Simulation summary

## Y2InGa2P5 [I4mm]
MACE-MPA-0 (machine-learned potential) results
volume of the conventional unit cell (Z = 2): 409.4 Å³

## Tl6OsF12 [P-1]
r²SCAN results
unit cell volume (38 atoms): 745.2 Å³

## InAlBP3 [P3m1]
HSE results
unit cell volume: 114.4 Å³
number of atoms in the cell: 6

## CaAgAl4Ge2 [R-3m]
r²SCAN results
conventional cell volume (hexagonal axes, Z = 3): 489.1 Å³

## Gd5Ti2TaO14 [P1]
r²SCAN results
unit cell volume: 565.0 Å³
number of atoms in the cell: 44

## ordered Nb2W0.5Mo0.5 [P-3m1]
MACE-MPA-0 (machine-learned potential) results
volume of the conventional unit cell (6 atoms): 104.1 Å³

## ThFeCo4Si3 [P63/m]
r²SCAN results
cell volume V: 717.7 Å³
number of atoms in the cell: 54

## Ti5Ir [Cmmm]
r²SCAN results
unit-cell volume (12 atoms): 194.2 Å³

## BaYCuO3 [Pnma]
r²SCAN results
unit cell volume (24 atoms): 421.0 Å³

## YBaCuRuO5 [P4mm]
MACE-MPA-0 (machine-learned potential) results
cell volume: 120.6 Å³
number of atoms in the cell: 9
volume per atom: 13.40 Å³

## LiAlPCl [R3m]
DFT-LDA results
unit cell volume (hexagonal axes): 253.1 Å³
number of atoms in the cell: 12

## Cr3Fe3Ga2C2 [P-4m2]
MACE-MPA-0 (machine-learned potential) results
volume of the unit cell (Z = 1): 112.0 Å³

## G-phase Ta6Co16Si7
r²SCAN results
volume of the conventional unit cell: 1376 Å³
number of atoms in the cell: 116

## SrGaInS4 [P4/nbm]
r2SCAN+D3(BJ)-ATM+SOC results
unit cell volume (Z = 2): 341.0 Å³

## Pb2HfNbO6 [P4/mmm]
GGA-PBEsol results
unit cell volume (10 atoms): 135.2 Å³
volume per atom: 13.52 Å³

## LaScPt2Zn [I-4m2]
HSE results
unit cell volume (Z = 2): 209.6 Å³

## Np [P4/nmm]
GGA-PBEsol results
conventional cell volume (4 atoms): 70.71 Å³
volume per atom: 17.68 Å³

## TiWGe4 [F222]
PET-OMAD-S (machine-learned potential) results
cell volume: 363.1 Å³
number of atoms in the cell: 24

## Ni6SnSb [P-6m2]
r²SCAN results
conventional cell volume (Z = 1): 100.2 Å³
volume per atom: 12.53 Å³

## CdSb2 [Pna21]
r2SCAN+rVV10 results
volume of the unit cell (Z = 4): 423.8 Å³

## ScGaO3 [I4/mcm]
SevenNet-l3i5 (machine-learned potential) results
cell volume V (Z = 4): 211.1 Å³

## Ba5Si2Te [I4/mcm]
r²SCAN results
cell volume V (Z = 4): 1240 Å³
volume per atom: 38.75 Å³

## Y5TaMo2O16 [P2/c]
r²SCAN results
volume of the conventional unit cell: 603.8 Å³
number of atoms in the cell: 48
volume per atom: 12.58 Å³

## monoclinic tungstia [P21/c]
r2SCAN+D4 results
unit cell volume (32 atoms): 419.2 Å³

## wurtzite beryllium monosulfide [P63mc]
r2SCANh results
cell volume: 57.61 Å³
number of formula units Z: 2
volume per atom: 14.40 Å³

## Mg2Y3Al [P-3m1]
HSE results
cell volume (Z = 1): 155.6 Å³

## RuInO4 [P21/c]
r²SCAN results
unit cell volume (Z = 2): 141.9 Å³

## matlockite-type strontium chloride fluoride
GGA-PBE results
unit cell volume (Z = 2): 122.4 Å³

## ordered Mg0.5Cd0.25Zn0.25Se [P3m1]
PET-OMAD-S (machine-learned potential) results
cell volume: 205.4 Å³
number of atoms in the cell: 8
volume per atom: 25.68 Å³

## Li2TeBr6 [P-31m]
r2SCAN+D3(BJ) results
unit-cell volume (Z = 1): 247.1 Å³
volume per atom: 27.46 Å³

## ordered CdSnAsP0.5Sb0.5 [C2]
optB88-vdW results
unit-cell volume: 480.4 Å³
number of atoms in the cell: 16

## Hg2Zn3SSe4 [R3m]
HSE results
volume of the unit cell (hexagonal axes): 747.0 Å³
number of formula units Z: 3